Calculated properties

r2SCAN meta-GGA predicts that La2N2S (C2/c) has a frequency of the strongest IR mode of 322 1/cm, a band strength A of the most intense IR absorption of 1002 km/mol, a combined IR intensity of all vibrational modes of 4843 km/mol and a highest infrared-active longitudinal optical mode frequency of 540 1/cm.

r2SCAN meta-GGA gives Al2CaO4 (P21) a frequency of the strongest IR mode of 826 1/cm, a band strength A of the most intense IR absorption of 397 km/mol, a combined IR intensity of all vibrational modes of 4405 km/mol and a highest infrared-active longitudinal optical mode frequency of 941 1/cm.

r2SCAN meta-GGA gives BBrN2Sr2 (R-3m) a frequency of the strongest IR mode of 1754 1/cm, a band strength A of the most intense IR absorption of 1688 km/mol, a combined IR intensity of all vibrational modes of 3169 km/mol and a highest infrared-active longitudinal optical mode frequency of 1806 1/cm.

r2SCAN meta-GGA predicts that BiAsO4 (P21/c) has a frequency of the strongest IR mode of 835 1/cm, a band strength A of the most intense IR absorption of 633 km/mol, a combined IR intensity of all vibrational modes of 5123 km/mol and a highest infrared-active longitudinal optical mode frequency of 899 1/cm.

r2SCAN meta-GGA predicts that Cu3SSe2TaTe (Cm) has a frequency of the strongest IR mode of 403 1/cm, a band strength A of the most intense IR absorption of 126 km/mol, a combined IR intensity of all vibrational modes of 256 km/mol and a highest infrared-active longitudinal optical mode frequency of 410 1/cm.

r2SCAN meta-GGA predicts that B2H2In2O18P4Rb2 (P-1) has a frequency of the strongest IR mode of 966 1/cm, a band strength A of the most intense IR absorption of 3194 km/mol, a combined IR intensity of all vibrational modes of 22058 km/mol and a highest infrared-active longitudinal optical mode frequency of 3675 1/cm.

r2SCAN meta-GGA gives Ba2C6MgN6O6 (R-3) a frequency of the strongest IR mode of 1483 1/cm, a band strength A of the most intense IR absorption of 7259 km/mol, a combined IR intensity of all vibrational modes of 16359 km/mol and a highest infrared-active longitudinal optical mode frequency of 1589 1/cm.

r2SCAN meta-GGA predicts that tetragonal spinel GeO4Zn2 has a frequency of the strongest IR mode of 436 1/cm, a band strength A of the most intense IR absorption of 744 km/mol, a combined IR intensity of all vibrational modes of 4307 km/mol and a highest infrared-active longitudinal optical mode frequency of 710 1/cm.